First-principles data

When Tl₃Se₂S (space group Immm) is calculated with r2SCAN+rVV10, the heat of formation is -0.33 eV atom⁻¹.
When interstitial H in NaSmSe2 (space group R-3m) is calculated with HSE06 (remark: 4f levels left out), the E(+/-) - E_VBM is 1.51 eV and the E_CBM - E(+/-) is 1.03 eV.
We ran r²SCAN on Ba₃Bi₂O₈ (space group R3̄m) and found that its stiffness coefficient c11 is 87.3 GPa, its stiffness coefficient c12 is 37.9 GPa, its stiffness coefficient c13 is 56.8 GPa, its stiffness coefficient c33 is 170 GPa, its stiffness coefficient c44 is 12.8 GPa and its stiffness coefficient c14 is -3.7 GPa.
When electrons in BaZr4(PO4)6 (space group R-3) is calculated with r2SCAN + SOC (remark: The electrons are so heavy that they may hop rather than move in bands, which the calculation assumes), the thermoelectric power at 600 K and a carrier density of 1e+18 cm⁻³ is -757 uV/K, the thermoelectric power at 600 K and a carrier density of 1e+19 cm⁻³ is -558 uV/K, the thermoelectric power at 600 K and a carrier density of 1e+20 cm⁻³ is -360 uV/K and the thermoelectric power at 600 K and a carrier density of 1e+21 cm⁻³ is -164 uV/K.
We ran PBEsol+SOC on Co₂PtPd (space group Pmmm) and found that its magnetic moment is 1.09 Bohr magnetons per atom.
We ran HSE06 on RaCr₂(P₂O₇)₂ (space group P1̄) and found that its max. abs. magnetic moment per Cr atom (within atomic spheres) is 2.44 Bohr magnetons.
When Ca₃SbBO₃ (space group P6₃/mmc) is calculated with r²SCAN, the heat of formation is -2.60 eV atom⁻¹.
When Y2MgRh5B2 (space group P4/mbm) is calculated with r²SCAN, the ρλ along the worst axis is 21.9 ×10⁻¹⁶ Ω m².
We ran r2SCAN shifted to the HSE06 gap on Ag4ZnF6 (space group P4/mnc) and found that its zero-frequency electronic refractive index is 1.77, its ion-clamped dielectric constant is 3.13, its refractive index at a wavelength of 589 nm is 1.81, its long-wavelength Δn is 0.024, its birefringence value (Δn) at λ = 589 nm is 0.025 and its direct absorption onset at α = 1 μm⁻¹ is 3.48 eV.
We ran r2SCAN+rVV10 on C₁₃H₁₀BrN₃O (space group P1̄) and found that its n(N 2p) per atom summed over filled states is 3.5, its nitrogen 2p band centre (filled states only, valence band top at zero) is -5.31 eV, its n(Br 4p) per atom summed over filled states is 5.0 and its bromine 4p band centre (filled states only, valence band top at zero) is -2.62 eV.
When Eu₂Fe₄AsP₃ (space group Amm2) is calculated with PBEsol, the spin polarization near the Fermi level is 49.15 %, the isotropic shear modulus μ (Hill approximation) is 83.29 GPa, the Young's modulus E in the Hill approximation is 198.4 GPa, the highest spin moment of any atom is 6.658 Bohr magnetons, the Poisson's ratio (Voigt–Reuss–Hill average) is 0.191 and the vL (polycrystal) is 5.275 km s⁻¹.
We ran PET-MAD-S 1.6 (machine-learned potential) on Li5BrI4 (space group I4/mmm) and found that its wavenumber of the lowest-lying optical phonon at the Brillouin zone centre (negative if imaginary) is -118.2 cm^-1.